Calculated properties

Q: What does r2SCAN+rVV10 give for La4Ni3Sb8 (P-4m2)?
A: The E_above_hull is 25 meV/atom, the cohesive energy is 4.50 eV/atom, the DOS at the Fermi level is 0.61 per eV per atom, the band-structure Sommerfeld coefficient γ_band is 21.4 mJ/(mol K²), the crystallographic density D_x is 7.35 g/cc and the formation energy with SOC is -0.903 eV/atom.

Q: What does r2SCAN give for ScMnRu2C (P4/mmm)?
A: The E_above_hull is 15 meV/atom, the cohesive energy is 5.82 eV/atom, the DOS at the Fermi level is 0.42 per eV per atom, the band-structure Sommerfeld coefficient γ_band is 4.90 mJ/(mol K²) and the crystallographic density D_x is 7.92 g/cc.

Task: estimate the r2SCAN result for Hf2CuGe4 (Cmcm).
Answer: E_above_hull 0.0 meV/atom, cohesive energy 5.04 eV/atom, DOS at the Fermi level 0.26 per eV per atom, band-structure Sommerfeld coefficient γ_band 4.27 mJ/(mol K²), crystallographic density D_x 10.03 g/cc and formation energy with SOC -0.448 eV/atom

Q: What does r2SCAN give for Zr2Ru (Cmcm)?
A: The E_above_hull is 29 meV/atom, the cohesive energy is 6.34 eV/atom, the DOS at the Fermi level is 0.68 per eV per atom, the band-structure Sommerfeld coefficient γ_band is 4.83 mJ/(mol K²) and the crystallographic density D_x is 8.23 g/cc.

Task: estimate the r2SCAN result for BaSr2Pt9 (R-3m).
Answer: E_above_hull 0.0 meV/atom, cohesive energy 5.49 eV/atom, DOS at the Fermi level 0.51 per eV per atom, band-structure Sommerfeld coefficient γ_band 14.4 mJ/(mol K²), crystallographic density D_x 14.61 g/cc and formation energy with SOC -0.729 eV/atom

Q: What does r2SCAN give for TiCr2Al5 (I4/mmm)?
A: The E_above_hull is 62 meV/atom, the cohesive energy is 3.98 eV/atom, the DOS at the Fermi level is 0.45 per eV per atom, the band-structure Sommerfeld coefficient γ_band is 8.56 mJ/(mol K²) and the crystallographic density D_x is 3.95 g/cc.

Q: What does r2SCAN give for Ti4Cu2N (Fd-3m)?
A: The E_above_hull is 0.0 meV/atom, the cohesive energy is 5.20 eV/atom, the DOS at the Fermi level is 0.55 per eV per atom, the band-structure Sommerfeld coefficient γ_band is 9.03 mJ/(mol K²) and the crystallographic density D_x is 5.96 g/cc.

Q: What does r2SCAN give for ordered Sc3In0.75Al0.25 (P4/mmm)?
A: The E_above_hull is 23 meV/atom, the cohesive energy is 4.03 eV/atom, the DOS at the Fermi level is 0.63 per eV per atom, the band-structure Sommerfeld coefficient γ_band is 5.96 mJ/(mol K²) and the crystallographic density D_x is 4.14 g/cc.